DFT results

| formula | symmetry | system | functional | remark | result | observed |
|---|---|---|---|---|---|---|
| BrCl₅MnRb₂ | I4mm | - | SCAN+rVV10 | - | largest on-site spin moment 3.001 μB | - |
| Ag₂Al₂Au₇ | Imm2 | - | r2SCAN meta-GGA | - | intensity reflection coefficient at 450 nm 64 %; intensity reflection coefficient at 550 nm 75 %; intensity reflection coefficient at 633 nm 78 %; intensity reflection coefficient at 650 nm 79 % | - |
| CoFeZr | Imma | - | r2SCAN meta-GGA | - | λ at the reflectance dip 410 nm; reflectance at the dip 54 % | - |
| Bi₂Pd₃Sb₂ | C2/m | - | r2SCAN meta-GGA | - | intensity reflection coefficient at 450 nm 60 %; intensity reflection coefficient at 550 nm 67 %; intensity reflection coefficient at 633 nm 68 %; intensity reflection coefficient at 650 nm 68 % | - |
| PdSe₃Te₄Y₈ | R3̄m | - | r2SCAN+rVV10 | - | λ at the reflectance dip 390 nm; reflectance at the dip 20 % | - |
| Ni₃N(112̄1) on top of In₄Sn₃O₁₂(100), fit 2 | - | - | r2SCAN+rVV10 with HSE06 band edges | this method failed a lab check: a barrier's change between two metals on one substrate | Schottky barrier to the conduction band -0.256 eV; Schottky barrier to the valence band 3.04 eV | - |
| Al₃GaIr₄ | P4/mmm | - | r2SCAN meta-GGA | - | cell volume per atom 13.5 Å^3/atom | - |
| Y2Ru3Ga5 | Ibam | - | r2SCAN meta-GGA | - | ρ × λ (worst axis) 34.9 ×10⁻¹⁶ Ω m²; spin polarization of the current 5 % | - |
| Zn2CoTeO6 | C2/c | - | r2SCAN+U | - | Néel temperature 5.7 K; molecular-field ordering temperature 16 K; ΘCW 14 K; magnon energy bandwidth 5.5 meV; maximum spin wave speed c_max 0.30 km/s; lowest magnon propagation speed 0.14 km/s | - |
| LaMg₃PtRh₂Y₂ | Amm2 | - | r2SCAN meta-GGA | - | rigidity modulus 30.3 GPa; Young's modulus (Y) 80.8 GPa; Poisson's coefficient ν 0.34; ρ 6.80 g/cm3; bulk modulus −V(∂P/∂V) 81.8 GPa; A^U 0.44 | - |
| MgCu2SnS4 | P-42m | - | MS-PBEl | - | cell volume per atom 20.9 Å^3/atom | - |
| Ir₃La₂Mn | R3̄m | - | r2SCAN meta-GGA | - | lanthanum 5d density of states at the Fermi energy per eV per lanthanum atom 0.51; lanthanum 4f density of states at the Fermi energy per eV per lanthanum atom 0.075; manganese 3d density of states at the Fermi energy per eV per manganese atom 0.53; iridium 5d density of states at the Fermi energy per eV per iridium atom 0.42 | - |
| Al₂BeN₄Si | I4̄2m | Si-site B, Δμ at the growth limit of lowest defect ΔHf | r2SCAN with HSE06 band edges | further charges may be stable | E_f(q = +2, EF = E_VBM) 1.45 eV; E_f(q = +1, EF = E_VBM) 2.63 eV; E_f(q = 0, EF = E_VBM) 3.20 eV; E_f(q = -1, EF = E_VBM) 4.97 eV | - |
| FFeO | Pnma | - | HSE06 hybrid DFT | - | largest magnitude of the magnetisation integrated over one Fe-centred atomic sphere 3.91 μB; largest magnitude of the magnetisation integrated over one O-centred atomic sphere 0.11 μB | FFeO (P42/mnm): ordered moment 4.8 μB (for Fe, 4.2 K) |
| Nb₅Ta₆W | Immm | - | r2SCAN meta-GGA | - | rigidity modulus 54.0 GPa; Young's modulus (Y) 148 GPa; Poisson's coefficient ν 0.37; ρ 13.5 g/cm3; bulk modulus −V(∂P/∂V) 198 GPa; A^U 0.09 | - |
| As₂MnO₈Zn₂ | P1̄ | - | r2SCAN+U | - | ΔE_hull 9 meV per atom; ρ 4.77 g/cm3 | - |